{"formula": "Zr4AlC3", "sg": "P63/mmc", "xc": "r2SCAN", "ΔE_hull [meV atom⁻¹]": 16, "cohesive energy E_c [eV/atom]": 7.04, "DOS at the Fermi level [per eV per atom]": 0.18, "γ_band [mJ/(mol K²)]": 3.44, "ρ [g/cc]": 5.81}
{"formula": "Y3ScSi2 (yttrium scandium silicide)", "sg": "Immm, #71", "xc": "r2SCAN", "ΔE_hull [meV atom⁻¹]": 55, "cohesive energy E_c [eV/atom]": 4.95, "DOS at the Fermi level [per eV per atom]": 0.59, "γ_band [mJ/(mol K²)]": 8.34, "ρ [g/cc]": 4.20}